Calculations on In3GaP2As2 [Amm2] with PET-MAD-S 1.6 (machine-learned potential) yield a volume of the unit cell of 410.5 Å³ and a number of formula units Z of 2.
Calculations on Ir2In5 [I4/mmm] with r2SCAN yield a unit cell volume (Z = 4) of 628.3 Å³ and a volume per atom of 22.44 Å³.
With PBE, we obtain for PbGeBi2 [P3m1] a cell volume (Z = 1) of 140.9 Å³.
With r2SCAN, we obtain for ordered Sn0.25Si0.25Ge0.5 [Pmm2] a unit cell volume (4 atoms) of 99.65 Å³.
With r²SCAN+U, we obtain for CaV(BO3)2 [P-1] a volume of the conventional unit cell of 102.7 Å³ and a number of atoms in the cell of 10.
Calculations on ordered PbSbO2Br0.5Cl0.5 [Amm2] with BEEF-vdW yield a unit cell volume of 413.2 Å³, a number of atoms in the cell of 20 and a volume per atom of 20.66 Å³.
With r²SCAN+rVV10, we obtain for TlPb2ScS4 [R-3m] a volume of the conventional unit cell (hexagonal axes) of 601.0 Å³, a number of formula units Z of 3 and a volume per atom of 25.04 Å³.
Calculations on Al2PCl2Br [P2/m] with PET-OMat-S+D3(BJ) (machine-learned potential) yield a cell volume V of 314.2 Å³ and a number of atoms in the cell of 12.
With LDA, we obtain for copper (Cu) a conventional cell volume (4 atoms) of 43.75 Å³ and a volume per atom of 10.94 Å³.
Calculations on Zn3SeTe2 [C222] with PET-MAD-S 1.6 (machine-learned potential) yield a conventional cell volume of 636.1 Å³ and a number of atoms in the cell of 24.
Calculations on wurtzite cadmium(II) selenide [P6_3mc] with optB88-vdW yield a volume of the unit cell of 117.6 Å³ and a number of formula units Z of 2.
Calculations on Si3H7O2(OH) [P1] with r²SCAN+D4 yield a unit cell volume (Z = 1) of 168.0 Å³.